DFT (r2SCAN) gives Rh4CuAl3 (R-3m) a hull distance of 0.0 meV atom⁻¹, a cohesive energy of 5.47 eV/atom, an electronic DOS g(EF) of 0.34 per eV per atom, a γ_band of 6.40 mJ/(mol K²) and a mass density of 8.85 g/cm³.